| Compound | Space group | System | experiment | Theory | Remark | Result |
|---|---|---|---|---|---|---|
| ordered Hf₀.₅Zr₀.₅Mn₂ | P6₃mc | - | - | DFT-r2SCAN | - | Hf 5d orbital occupancy per atom 3.2; centroid of the occupied Hf 5d PDOS (E_F = 0) -1.74 eV; Zr 4d orbital occupancy per atom 3.3; centroid of the occupied Zr 4d PDOS (E_F = 0) -1.72 eV; Mn 3d orbital occupancy per atom 5.6; centroid of the occupied Mn 3d PDOS (E_F = 0) -2.75 eV |
| NiPd7 | Fm-3m | - | - | DFT-r2SCAN | - | average volume per atom 15 Å³/atom |
| cubic BaSe(100)/rhombohedral RbLuO₂(10-11) | - | - | - | r²SCAN+rVV10 with HSE06 band edges | - | valence band lineup (BaSe measured from RbLuO₂) 1.39 eV; conduction band lineup (BaSe measured from RbLuO₂) -1.11 eV |
| NaBaNbSe4 | P21/m | - | - | r²SCAN+rVV10 | - | magnitude of C_Q(Ba) 28.2 MHz; highest zero-field quadrupole resonance frequency of the Ba nuclei 14.4 MHz; Nb-site V_zz 3.60 ×10²¹ V/m²; EFG asymmetry parameter η at the Nb site 1; magnitude of C_Q(Nb) 27.8 MHz; highest zero-field quadrupole resonance frequency of the Nb nuclei 4.24 MHz |
| Ti₂NbAuN | P4/mmm | - | - | DFT-r2SCAN | - | free-carrier plasma frequency 2.38 eV; Fermi velocity v_F (rms) 2.62 ×10⁵ m/s; bulk resistivity × electron mean free path 24.5 ×10⁻¹⁶ Ω m²; lowest free-carrier plasma energy 2.21 eV; maximum plasma energy ħω_p 2.70 eV; electrical resistivity times electron mean free path (ρ·λ) for transport along the best axis 19.9 ×10⁻¹⁶ Ω m² |
| VMn₂B₄ | Immm | - | - | DFT-r2SCAN | - | net magnetic moment μ 0.7 Bohr magnetons per atom |
| alpha-aluminium oxide | - | Na interstitial defect (Naᵢ), in the growth that favours it most | - | r²SCAN with HSE06 band edges | further charges may be stable | midgap formation energy 3.58 eV |
| NpO2F2 | R-3m | - | - | r²SCAN+rVV10 | - | B/G 2.23; longitudinal elastic wave velocity (v_l) 3.22 km/s; transverse sound velocity 1.70 km/s; mean sound velocity v_m 1.90 km/s; Debye temperature T_D 229 K; κ_min 0.60 W/(m K) |
| pyrochlore yttrium dititanate | - | - | formation enthalpy = -3874 kJ/mol (298 K) | DFT-r2SCAN | - | heat of formation -3.6 eV/atom |
| LiAuThTe3 | Cmcm | - | - | r²SCAN+rVV10 | - | avg. Bader vol. (Li) 4.7 Å³; avg. Bader vol. (Au) 25.6 Å³; avg. Bader vol. (Th) 22.9 Å³; avg. Bader vol. (Te) 42.3 Å³ |
| ordered Zr₀.₁₂₅Ti₀.₈₇₅N (100) | Fm-3m | - | - | DFT-r2SCAN | on the TiN side of (100), O next to Ti, H to N | r2SCAN energy of H₂O fragments coadsorbed on neighboring sites -0.74 eV |
| Sc₆GaTe₃S₂ | C2/m | - | - | DFT-r2SCAN | - | unscreened Drude plasma frequency ħω_p 3.40 eV; minimum principal-axis bare plasma energy ħω_p,min 2.08 eV; lowest plasmon frequency 17.41 eV; solar absorptance of an opaque sample 57 %; T_vis of a 10 nm film 45 %; bandwidth of hyperbolic dispersion 0.25 eV |